Simulation summary

When Sc2Ir5AlB2 [Cmmm] is calculated with r2SCAN, the cell volume V is 543.2 Å³ and the number of formula units Z is 4.
We ran LDA on Al$_3$InTe$_4$ [I$\bar{4}$2m] and found that its cell volume V is 436.1 Å³ and its number of formula units Z is 2.
We ran r2SCAN on TaNi$_3$ [Fmmm] and found that its cell volume V (Z = 4) is 192.1 Å³.
We ran r2SCAN+D4 on AgBiAsI [R3m] and found that its cell volume V (hexagonal axes, 12 atoms) is 340.6 Å³.
We ran r2SCAN on La$_3$YN$_4$ [Pm$\bar{3}$m] and found that its cell volume V (8 atoms) is 141.6 Å³.
When KRbCu$_2$F$_6$ [Fm$\bar{3}$m] is calculated with PBEsol, the cell volume V is 523.8 Å³, the number of formula units Z is 4 and the volume per atom is 13.09 Å³.
When Sn$_5$SiGe$_6$ [P31m] is calculated with GFN1-xTB (tight binding), the cell volume V is 326.0 Å³ and the number of atoms in the cell is 12.
We ran r2SCAN on Li$_4$Ba$_2$SrCaBi$_4$ [C2/m] and found that its cell volume V is 730.4 Å³ and its number of atoms in the cell is 24.
We ran r2SCAN on Rb$_2$CuAgHfTe$_4$ [C222] and found that its cell volume V (Z = 2) is 607.2 Å³ and its volume per atom is 33.73 Å³.
When NaCl-type CsBr is calculated with PBEsol, the cell volume V (Z = 4) is 373.4 Å³.
We ran r2SCAN+rVV10 on Li$_2$InGaSi$_2$Te$_2$Se$_6$ [P1] and found that its cell volume V is 365.5 Å³, its number of formula units Z is 1 and its volume per atom is 26.11 Å³.
When CaZrN$_2$ [R$\bar{3}$m] is calculated with AM05, the cell volume V (hexagonal axes) is 156.4 Å³, the number of atoms in the cell is 12 and the volume per atom is 13.03 Å³.
When Sr$_7$LaGe$_2$V$_6$O$_{24}$ [R$\bar{3}$m] is calculated with r2SCAN, the cell volume V (hexagonal axes) is 1361 Å³, the number of formula units Z is 3 and the volume per atom is 11.34 Å³.
We ran PBE on D022 TaGa$_3$ and found that its cell volume V (8 atoms) is 129.2 Å³.
When scheelite LaNbO$_4$ is calculated with HSE06, the cell volume V is 338.4 Å³ and the number of formula units Z is 4.
When Pt$_2$Cu$_3$Zn$_3$ [Pmmm] is calculated with r2SCAN, the cell volume V (8 atoms) is 105.0 Å³.